Within r2SCAN meta-GGA, MgMnSe2 [P-4m2] is found to have a largest atomic moment of 4.28 μB, a magnetisation of 0.00 T and a lead of parallel spins over the best other order of -75 meV per magnetic atom.
Within r2SCAN+rVV10, MoSe2 on PdSe2 is found to have a binding energy of 16.1 meV/Å², a spacing of 3.36 Å and an interface dipole of -0.0295 eV.